DFT results

crystal & symmetry & system & functional & remark & result \\
\hline
monoclinic SrSeO$_{3}$ (010) surface & P2$_{1}$/m & terminated by O over SrSeO & r2SCAN & - & surface energy 0.53 J/m² \\
tetragonal LaOF & - & S on the F site (SF) & r2SCAN with HSE06 band edges & - & zero phonon line (electron capture at charge 0) 4.70 eV; relaxation energy (electron capture at charge 0) 1.04 eV; mean phonon energy (electron capture at charge 0) 45 meV; lower bound on the Huang Rhys factor (electron capture at charge 0) 23.1; emission peak if radiative (electron capture at charge 0) 3.66 eV \\
trigonal Ac$_{3}$Al$_{2}$RhO$_{9}$ & P$\bar{3}$m1 & neutral vacant Al site (VAl), under aluminum-rich conditions & r2SCAN & - & unrelaxed formation energy 11.93 eV \\
Pm-3m SrTiO3(100) on P-3m1 Pr2O2S(01-11) & - & - & r2SCAN+rVV10 & - & work of separation 1.55 J/m²; shortest distance across 1.95 Å; interface dipole 0.64 eV \\
interface of AlN with Ga$_{0.375}$Al$_{0.625}$N grown on AlN(0001) & - & - & HSE06 + spin-orbit coupling & this method failed a lab check: barrier for holes & hole barrier from the first layer into the second -0.300 eV \\
tetragonal BaAu$_{2}$O$_{4}$ & I4$_{1}$/a & C on the O site (CO) & r2SCAN with HSE06 band edges & further charges may be stable & emission width at 300 K (hole capture at charge -1) 0.36 eV \\
crystalline HfTiC$_{2}$ in contact with Al$_{2}$O$_{3}$, interfacial oxygen 7 nm⁻² & - & - & r2SCAN with HSE06 band edges & a learned potential made the glass; doubtful & hole barrier 4.277 eV \\
perovskite KCuF$_{3}$ & I4/mcm & - & HSE06 & - & electronic permittivity 2.34; refractive index 1.53; birefringence 0.023; reflectance below the gap 0.044; electronic polarisability 4.90 Å³ per formula unit \\
amorphous Ge–Si–Te (32 at.% Ge, 33 at.% Si and 35 at.% Te) & - & - & r2SCAN+rVV10 & a learned potential made the glass & harmonic heat capacity (100 K) 0.195 J/(g K); harmonic heat capacity (150 K) 0.241 J/(g K); harmonic heat capacity (200 K) 0.268 J/(g K); harmonic heat capacity (250 K) 0.285 J/(g K); harmonic heat capacity (300 K) 0.295 J/(g K); harmonic heat capacity (400 K) 0.306 J/(g K) \\
NbW2Mo8 & C2/m & - & r2SCAN & - & states at the Fermi level 0.46 per eV per atom \\
La2Zn2Ge & C2/m & - & r2SCAN & - & volume 25.3 Å³ per atom \\
K2CuF8 & C2/m & - & HSE06 & - & sizes of the largest moments within atomic spheres (Cu) 0.53 μB; sizes of the largest moments within atomic spheres (F) 0.21 μB \\
monoclinic Na$_{2}$CdSnS$_{3}$Se & Cm & - & PBEsol & - & energy of formation -0.74 eV per atom \\
tetragonal Sc$_{6}$Ir$_{2}$B & P4/mmm & - & r2SCAN & - & largest atomic moment 0.05 μB; magnetisation 0.02 T; size of the spin polarisation at Fermi level 8 % \\
orthorhombic NbBr$_{2}$Cl$_{2}$ & Immm & - & r2SCAN+rVV10 & - & electron mass (along c) 2.0 m_e; electron mass (along a) 3.2 m_e; electron mass (along b) 4.3 m_e \\
CuSnSbSe3 & P21/m & electrons & r2SCAN + spin-orbit coupling & The undoped crystal's own electrons and holes change the coefficient by 10 μV/K or more up to 10¹⁹ per cm³ at 600 K and up to 10²⁰ at 900 K, and the second set's often at heavier doping and lower temperature too. Those values hang on the gap, and on giving electrons and holes the same relaxation time. r2SCAN usually makes a gap too narrow. HSE06 gives these bands a gap of 0.66 eV & Seebeck coefficient at 900 K (doping 1e+18 per cm³) -30 μV/K; Seebeck coefficient at 900 K (doping 1e+19 per cm³) -129 μV/K; Seebeck coefficient at 900 K (doping 1e+20 per cm³) -281 μV/K; Seebeck coefficient at 900 K (doping 1e+21 per cm³) -123 μV/K \\
Hf2PbC & P63/mmc & - & G₀W₀@r2SCAN & - & narrowing of the bands at the Fermi level by G0W0 from r2SCAN -1 %; occupied bandwidth by G0W0 from r2SCAN 6.95 eV; quasiparticle weight Z at the Fermi level by G0W0 from r2SCAN 0.751 \\
monoclinic Pd$_{5}$Pt$_{2}$Zn$_{2}$ & Cc & - & r2SCAN & - & volume 14.7 Å³ per atom \\
CdZn3SnO6 & R3m & - & LDA & doubtful: it includes the strain energy of another functional's geometry & energy of formation -1.62 eV per atom \\
monoclinic Pr$_{2}$NdPmN$_{4}$ & P2/m & - & r2SCAN & - & volume 17.3 Å³ per atom \\
C3H12AlN & R3m & at 2 GPa & optB88-vdW & doubtful & mean electron mass 1.77 electron masses \\
Zr2RhCu & P21/m & - & r2SCAN & - & bulk modulus 143 GPa \\
tetragonal Zr$_{5}$Zn$_{3}$ & P4/mmm & - & r2SCAN & - & bulk modulus 106 GPa \\
tetragonal Sc$_{3}$AgC & I4/mcm & - & r2SCAN & - & volume 18.2 Å³ per atom \\